Calculated properties

formula  symmetry  system  functional  remark  result
Y4ScSe7  Cm  -  r2SCAN+SOC  -  density of states within about 0.4 eV of the Fermi energy 0.221 states/eV per atom
Sc3Pd2Ni  #123  neutral O at an interstitial site, calculated in a cell of 24 atoms  r2SCAN+rVV10  -  density of states within about 0.4 eV of the Fermi energy 0.591 states/eV per atom
Ti (titanium)  #191  substitutional Mn (11-fold site), 1 out of 36  r2SCAN+rVV10  -  density of states within about 0.4 eV of the Fermi energy 1.046 states/eV per atom
LaNb2Ni9  C2/m  -  vdW-DF  -  density of states within about 0.4 eV of the Fermi energy 1.133 states/eV per atom
Nb3Fe7CoAl  #156  neutral Co on the Fe site (next to 6 Fe), calculated in a cell of 36 atoms  hybrid DFT (HSE06)  not the ground state  density of states within about 0.4 eV of the Fermi energy 0.431 states/eV per atom; spin polarization near the Fermi level 24.72 %; total spin magnetic moment of the cell 54.42 Bohr magnetons; maximum site-projected spin moment 3.075 Bohr magnetons
GaAl3As4  P2/m  -  hybrid DFT (HSE06)  -  density of states within about 0.4 eV of the Fermi energy 0.216 states/eV per atom
Pt8Ag  I4/mmm  neutral Pt vacancy (next to 10 Pt), 27-atom cell  HSE03  -  density of states within about 0.4 eV of the Fermi energy 0.884 states/eV per atom
PbSnO3 (lead metastannate)  #227  pressurized to 4 GPa  HISS  -  density of states within about 0.4 eV of the Fermi energy 0.288 states/eV per atom
NbHfPt2Te8  C2/m  -  rev-vdW-DF2  -  density of states within about 0.4 eV of the Fermi energy 0.428 states/eV per atom
Y6NbO12  #148  -  DFT (r2SCAN)  -  density of states within about 0.4 eV of the Fermi energy 0.567 states/eV per atom
Pd4AuZn5  #123  neutral Zn-site vacancy (site 2 of 3), calculated in a cell of 40 atoms  DFT-PBEsol  -  density of states within about 0.4 eV of the Fermi energy 0.252 states/eV per atom
Co2Pt3  #139  Mn on the Co site, 1 out of 10  DFT (r2SCAN)  -  density of states within about 0.4 eV of the Fermi energy 0.765 states/eV per atom; spin polarization near the Fermi level -49.66 %; total spin magnetic moment of the cell 27.61 Bohr magnetons; maximum site-projected spin moment 3.808 Bohr magnetons
Pd3Ag2Sb  P2/m  -  optB88-vdW  -  density of states within about 0.4 eV of the Fermi energy 0.388 states/eV per atom
YHf11In16  #65  -  r2SCAN+SOC  -  density of states within about 0.4 eV of the Fermi energy 0.605 states/eV per atom
Sr2Zn2In4SnPb  #99  1/1 SL  GAM  doubtful: the k-mesh, or the interpolation on it, may be too coarse  density of states within about 0.4 eV of the Fermi energy 0.379 states/eV per atom
Hf2Fe2Ir2AlGa  #115  1/1 SL  WC  -  density of states within about 0.4 eV of the Fermi energy 0.301 states/eV per atom